| Compound | Space group | Method | Result |
|---|---|---|---|
| ClSbTe | P3m1 | r²SCAN+rVV10 | hole effective mass in the ab plane 0.95 m_0; c-axis hole effective mass 0.48 m_0 |
| RhIr2Sn4 | R-3m | DFT-r2SCAN | calculated electronic band gap 0.0 eV |
| AuNbRhZn | P4mm | DFT-r2SCAN | absorptive part of the interband relative permittivity at 0.5 eV 67; absorptive part of the interband relative permittivity at 0.75 eV 37; absorptive part of the interband relative permittivity at 1 eV 49; absorptive part of the interband relative permittivity at 1.25 eV 47; absorptive part of the interband relative permittivity at 1.5 eV 30; absorptive part of the interband relative permittivity at 2 eV 23 |
| NbIrSi | Pnma | HSE06 with spin–orbit coupling | S (undoped, 300 K) -1 μV K⁻¹; S (undoped, 600 K) -4 μV K⁻¹; S (undoped, 900 K) -3 μV K⁻¹ |